First-principles data

Compound; Symmetry; Method; Result
niobium(IV) sulfide (NbS₂); #186; PBE+D3(BJ); "unit cell volume 111.4 Å³; number of formula units Z 2; volume per atom 18.57 Å³"
CdHg₃SSeTe₂; #38; DFT-PBEsol; "unit cell volume 488.6 Å³; number of formula units Z 2"
Ti₃VWC₅; #160; DFT-r2SCAN; "unit cell volume (hexagonal axes) 298.1 Å³; number of formula units Z 3"
InGaPAs; #160; PW91; "unit cell volume (hexagonal axes) 301.3 Å³; number of formula units Z 3"